Computed values

Q: What does r2SCAN give for Hf6Ga2C (P4/mmm)?
A: The N(E) within ~0.2 eV of E_F is 0.734 states/eV per atom, the G_Hill is 72.18 GPa, the VRH-averaged elastic modulus E is 183.9 GPa, the elastic stiffness constant C11 is 242.3 GPa, the elastic stiffness constant C12 is 82.81 GPa and the elastic stiffness constant C13 is 94.12 GPa.